Calculated properties

Compound	Space group	Method	Result
Rb2TeO3	C2/m	PBE0	net moment 0.00 μB/formula unit
MgMn2V2O8	Amm2	r2SCAN meta-GGA	magnetic moment per formula unit 0.00 μB
rhombohedral Bi2Se3	R-3m	optB86b-vdW	magnetic moment 0.00 μB per formula unit
AgRuF7	C2/c	r2SCAN+rVV10	magnetic moment per formula unit 0.00 μB